crystal & symmetry & case & theory & remark & intragranular κ$_{lat}$ along the a axis (grain size 100 nm) [W/m-K] & κ$_{L}$ along b in a single 100 nm grain [W/m-K] & single-grain lattice thermal conductivity κ$_{l}$ (c axis, 100 nm grain) [W/m-K] \\
\hline
δ-AlO(OH) & Pmn2$_{1}$, no. 31 & T = 300 K & DFT (r2SCAN) & - & 30 & 16 & 18 \\
ScPSe2S2 & P-1 & at 300 K & r2SCAN+rVV10 & - & 2.5 & 1.7 & 0.59 \\
tetragonal PtAlCrO$_{6}$ & P4$_{2}$nm, no. 102 & T = 600 K & DFT (r2SCAN) & metallic, and in good metals electrons carry most of the heat; the lattice part leaves out scattering by electrons, so may be too high & 7.5 & 7.5 & 8.4 \\
CuZn2(PO4)2 & P-1 & at 600 K & DFT (r2SCAN) & - & 3.3 & 2.7 & 2.3 \\
monoclinic SrCaTi$_{2}$Ge$_{2}$O$_{10}$ & P2$_{1}$, no. 4 & T = 600 K & DFT (r2SCAN) & - & 2.1 & 1.9 & 2.1 \\
orthorhombic Ti$_{3}$Sn$_{7}$O$_{20}$ & Cmmm, no. 65 & T = 600 K & DFT (r2SCAN) & - & 5.7 & 5.3 & 6.0 \\
Sr3BiRhO6 & R-3c & at 600 K & DFT (r2SCAN) & - & 1.4 & 1.4 & 2.1 \\
SrCa5Se6 & C2/m & at 300 K & r2SCAN+rVV10 & - & 5.6 & 5.0 & 5.7 \\